Calculated properties

At the r2SCAN level, FeB-type HfB in Pnma shows a per cent change in a-axis length for a unit-cell volume change of 1 per cent of 0.31, a percentage b-axis strain at 1% volumetric strain of 0.28 and a percentage change in lattice constant c for a volume change of 1% of 0.40.
At the r2SCAN+rVV10 level, Au1 Cs1 Se1 in Cmcm, No. 63 shows a per cent change in a-axis length for a unit-cell volume change of 1 per cent of 0.39, a percentage b-axis strain at 1% volumetric strain of 0.15 and a percentage change in lattice constant c for a volume change of 1% of 0.46.